First-principles data

HfSbS (space group C2/m, no. 12) / r2SCAN / real part of the dielectric constant at a wavelength of 633 nm: 5.6 / imaginary part of the dielectric function at 633 nm: 16
SrLa2Pd2 (space group P4/mbm, no. 127) / r2SCAN / real part of the dielectric constant at a wavelength of 633 nm: -1.5 / imaginary part of the dielectric function at 633 nm: 16
Ir2FeGa (space group I4/mmm, no. 139) / r2SCAN / real part of the dielectric constant at a wavelength of 633 nm: 16 / imaginary part of the dielectric function at 633 nm: 25
ScMo2 (space group P63/mmc) / r2SCAN / real part of the dielectric constant at a wavelength of 633 nm: -12 / imaginary part of the dielectric function at 633 nm: 26
CaTiAs2 (space group R-3m, no. 166) / r2SCAN / real part of the dielectric constant at a wavelength of 633 nm: 3.1 / imaginary part of the dielectric function at 633 nm: 8.5
SrCa2YbSb2O (space group I4mm, no. 107) / r²SCAN+rVV10 / real part of the dielectric constant at a wavelength of 633 nm: 9.7 / imaginary part of the dielectric function at 633 nm: 2.5
Sc4Ag3Au (space group P4/mmm, no. 123) / r2SCAN / real part of the dielectric constant at a wavelength of 633 nm: -2.4 / imaginary part of the dielectric function at 633 nm: 5.9
WNiRh2 (space group I4/mmm, no. 139) / r2SCAN / real part of the dielectric constant at a wavelength of 633 nm: 7.3 / imaginary part of the dielectric function at 633 nm: 35
Y4InN3 (space group P63/mmc, no. 194) / r2SCAN / real part of the dielectric constant at a wavelength of 633 nm: 0.18 / imaginary part of the dielectric function at 633 nm: 6.4
Hf4N5 (space group I4/m, no. 87) / r2SCAN / real part of the dielectric constant at a wavelength of 633 nm: 4.2 / imaginary part of the dielectric function at 633 nm: 1.6
WNi2Rh (space group Pnma, no. 62) / r2SCAN / real part of the dielectric constant at a wavelength of 633 nm: 15 / imaginary part of the dielectric function at 633 nm: 38
Ca4In5Ga2 (space group P2/m, no. 10) / r2SCAN / real part of the dielectric constant at a wavelength of 633 nm: -12 / imaginary part of the dielectric function at 633 nm: 16